Simulation summary

* BaPt2O6 in P-31m: r2SCAN single-axis rms displacement u_rms (Ba, 298 K) 0.102 Å, single-axis rms displacement u_rms (Pt, 298 K) 0.079 Å, single-axis rms displacement u_rms (O, 298 K) 0.106 Å
* Pd(110) [Fm-3m] on ThO2(111) [Fm-3m]: r²SCAN+rVV10 shortest nearest-neighbour distance across the interface 2.14 Å, interface dipole barrier 1.00 eV
* Ir6SiGe in I-42m, +0.75% uniaxial strain parallel to [001]: PET-MAD-S 1.6 (machine-learned potential) lowest optical phonon frequency at Γ (imaginary shown as negative) 45.01 cm-1
* FeSnF4 in C2/c: r²SCAN+U total magnetic moment per atom 0.00 Bohr magnetons per atom
* LiMgPdSn in F-43m: r²SCAN+rVV10 bulk modulus B0 86 GPa
* potassium lanthanum sulfide (KLaS2) in R-3m, conduction electrons: r²SCAN + spin-orbit coupling maximum power factor per unit relaxation time (PF/τ) at 300 K 12 ×10¹⁰ W/(m K² s), maximum power factor per unit relaxation time (PF/τ) at 600 K 33 ×10¹⁰ W/(m K² s), maximum power factor per unit relaxation time (PF/τ) at 900 K 54 ×10¹⁰ W/(m K² s)
* Bi4Ga2S9 in P-3c1: HSE06+D3 heat of formation -0.41 eV atom⁻¹
* MgSnAsP in I212121, electrons: HSE06 + spin-orbit coupling Seebeck coefficient S at T = 600 K and doping concentration 1e+18 cm⁻³ -336 μV/K, Seebeck coefficient S at T = 600 K and doping concentration 1e+19 cm⁻³ -161 μV/K, Seebeck coefficient S at T = 600 K and doping concentration 1e+20 cm⁻³ -117 μV/K